With DFT-r2SCAN, we obtain for LiGeTaO5 (Cc) a unit cell volume of 330.2 Å³ and a number of formula units Z of 4. With DFT-r2SCAN, we obtain for tetragonal Be4Ir4Ba (P42/n) a unit cell volume of 267.7 Å³, a number of formula units Z of 2 and a volume per atom of 14.87 Å³.